Sc3Be2Si2As (space group No. 166) was studied in PBEsol, where its resistivity of a square wire of width 8 nm at 300 K equals 28.8 μΩ cm.
Within PBEsol, BaZn2GeSi (space group No. 107) is found to have a resistivity of a square wire of width 8 nm at 300 K of 58.8 μΩ cm.
Within PBEsol, TcOsAl2 (space group No. 129) is found to have a resistivity of a square wire of width 8 nm at 300 K of 34.9 μΩ cm.
CaNi2Si (space group No. 194) was studied in PBEsol, where its resistivity of a square wire of width 8 nm at 300 K equals 14.4 μΩ cm.
PaNi (space group No. 63) was studied in PBEsol, where its resistivity of a square wire of width 8 nm at 300 K equals 28.0 μΩ cm.
LiMg2Pt2 (space group No. 71) was studied in PBEsol, where its resistivity of a square wire of width 8 nm at 300 K equals 15.3 μΩ cm.
Within PBEsol, AlB2-type yttrium diboride is found to have a resistivity of a square wire of width 8 nm at 300 K of 23.6 μΩ cm.
KNa2S (space group No. 164) was studied in PBEsol, where its resistivity of a square wire of width 8 nm at 300 K equals 35.0 μΩ cm.
ruthenium monoboride (space group No. 187) was studied in PBEsol, where its resistivity of a square wire of width 8 nm at 300 K equals 10.8 μΩ cm.
Within PBEsol, HfTiNi (space group No. 46) is found to have a resistivity of a square wire of width 8 nm at 300 K of 92.5 μΩ cm.
La3BeCl3 (space group Pm-3m) was studied in PBEsol, where its resistivity of a square wire of width 8 nm at 300 K equals 114.0 μΩ cm.
Within PBEsol, LiBaSnGe (space group No. 63) is found to have a resistivity of a square wire of width 8 nm at 300 K of 44.4 μΩ cm.
Within PBEsol, CaTc2Si2 (space group No. 139) is found to have a resistivity of a square wire of width 8 nm at 300 K of 59.8 μΩ cm.
Within PBEsol, CsCl-type MgRh (space group Pm-3m) is found to have a resistivity of a square wire of width 8 nm at 300 K of 13.2 μΩ cm.
Li2PdAg2 (space group R-3m) was studied in PBEsol, where its resistivity of a square wire of width 8 nm at 300 K equals 6.7 μΩ cm.
Within PBEsol, ScCu2Si2 (space group No. 139) is found to have a resistivity of a square wire of width 8 nm at 300 K of 32.2 μΩ cm.
Within PBEsol, ordered BaMg0.5Cd1.5 (space group No. 166) is found to have a resistivity of a square wire of width 8 nm at 300 K of 96.9 μΩ cm.
Within PBEsol, Ni2Ga3 (space group No. 164) is found to have a resistivity of a square wire of width 8 nm at 300 K of 18.5 μΩ cm.
La2Ge2S (space group R-3m) was studied in PBEsol, where its resistivity of a square wire of width 8 nm at 300 K equals 54.7 μΩ cm.
Ca2YbTl2H2 (space group I4/mmm) was studied in PBEsol, where its resistivity of a square wire of width 8 nm at 300 K equals 20.5 μΩ cm.
Within PBEsol, LiMgPd2 (space group No. 225) is found to have a resistivity of a square wire of width 8 nm at 300 K of 20.3 μΩ cm.
Within PBEsol, Nb2Cd (space group No. 69) is found to have a resistivity of a square wire of width 8 nm at 300 K of 26.3 μΩ cm.
Within PBEsol, Sc3AuBe3Si2 (space group No. 189) is found to have a resistivity of a square wire of width 8 nm at 300 K of 24.5 μΩ cm.
Within PBEsol, zirconium silicon selenide (space group No. 129) is found to have a resistivity of a square wire of width 8 nm at 300 K of 69.4 μΩ cm.